formula; symmetry; functional; remark; result
Ni5Rh2Pt5; C2/m; r2SCAN; -; total magnetic moment 8.53 μB/formula unit
tetragonal Ti12Co13ZnAl33; P4/mmm, #123; r2SCAN; -; total magnetic moment per formula unit 0.00 μB
tetragonal La2RuAlO6; P4/mmm, #123; RPBE; another spin order may be lower; net magnetisation 0.75 μB per formula unit
Zn2Sn2Sb3P; C2; r2SCAN+rVV10; -; magnetic moment 0.00 μB/formula unit
orthorhombic V2TaNbO8; Imm2, #44; PBE; another spin order may be lower; magnetic moment 4.00 μB per formula unit
orthorhombic TlBa3In2O3; Pmma, #51; r2SCAN; -; magnetic moment per formula unit 0.00 μB
trigonal Tl4SiO4; P-3, #147; r2SCAN; -; total magnetization per formula unit 0.00 μB
hexagonal Fe5Si; P-62m, #189; PBEsol+SOC; another spin order may be lower; magnetic moment 4.37 μB/formula unit